Calculated properties

| Crystal | Theory | Remark | Result |
|---|---|---|---|
| molybdenum dioxide (001) [P4$_2$/mnm]/yttrium nitride (100) [Fm-3m] stack | r2SCAN+rVV10 with HSE06 band edges | this method failed a lab check: a barrier's change between two metals on one substrate | n-type SBH 0.05 eV; p-type SBH 1.02 eV |
| NiMnSb(111) [F-43m]/boron nitride (0001) [P6$_3$/mmc] stack | r2SCAN+rVV10 with HSE06 band edges | this method failed a lab check: a barrier's change between two metals on one substrate | n-type SBH 1.42 eV; p-type SBH 4.09 eV |
| indium(101)/tantalum pentoxide (110) stack | r2SCAN+rVV10 with HSE06 band edges | - | n-type SBH 1.32 eV |
| rhodium silicide (100) [P2$_1$3]/Sr$_3$SiO(010) [Pnma] stack | r2SCAN+rVV10 with HSE06 band edges | this method failed a lab check: a barrier's change between two metals on one substrate | n-type SBH 0.74 eV; p-type SBH -0.05 eV |
| MoIr3 on AlN(000-1) | r2SCAN with HSE06 band edges | this method failed its lab check | n-type SBH 2.47 eV; p-type SBH 3.13 eV |
| monolayer α-In2Se3 (octahedral In down) on Bi(0001) | r2SCAN+rVV10 with HSE06 band edges | this method failed a lab check: a barrier's change between two contacts, against spectra | n-type SBH -0.421 eV; p-type SBH 1.96 eV |
| ZrB12 on 3C-SiC(110) | r2SCAN with HSE06 band edges | this method failed its lab check | n-type SBH 0.46 eV; p-type SBH 1.77 eV |
| molybdenum ditelluride monolayer contacted by 1T-TaS$_2$ | r2SCAN+rVV10 with HSE06 band edges | this method failed a lab check: a barrier's change between two contacts, against spectra | n-type SBH 1.158 eV; p-type SBH 0.218 eV |
| LiPd(10-10) [P-6m2]/magnesium molybdate (110) [C2/m] stack | r2SCAN+rVV10 with HSE06 band edges | this method failed a lab check: a barrier's change between two metals on one substrate | n-type SBH 0.778 eV; p-type SBH 4.34 eV |
| thorium mononitride (100) [Fm-3m]/magnesium aluminate (100) [Fd-3m] stack | r2SCAN+rVV10 with HSE06 band edges | this method failed a lab check: a barrier's change between two metals on one substrate | n-type SBH 1.23 eV; p-type SBH 6.04 eV |
| barium monosilicide deposited on β-Ga$_2$O$_3$(001) | r2SCAN with HSE06 band edges | this method failed its lab check | n-type SBH -0.04 eV; p-type SBH 4.23 eV |
| potassium(110) [Im-3m]/MgO$_2$H$_2$(0001) [P-3m1] stack | r2SCAN+rVV10 with HSE06 band edges | this method failed a lab check: a barrier's change between two metals on one substrate | n-type SBH 1.45 eV; p-type SBH 5.10 eV |
| iridium(111)/bixbyite-structured indium oxide (110) stack | r2SCAN+rVV10 with HSE06 band edges | - | n-type SBH 0.18 eV |
| titanium(10-11) [P6$_3$/mmc]/barium titanate (100) [P4mm] stack | r2SCAN+rVV10 with HSE06 band edges | this method failed a lab check: a barrier's change between two metals on one substrate | n-type SBH 0.0365 eV; p-type SBH 3.25 eV |
| CoPt(001) [P4/mmm]/GeAsSe(001) [Pnna] stack | r2SCAN+rVV10 with HSE06 band edges | this method failed a lab check: a barrier's change between two metals on one substrate | n-type SBH 1.30 eV; p-type SBH 0.97 eV |
| Hf$_2$Ni deposited on 6H-SiC(000-1) | r2SCAN with HSE06 band edges | this method failed its lab check | n-type SBH 1.56 eV; p-type SBH 1.35 eV |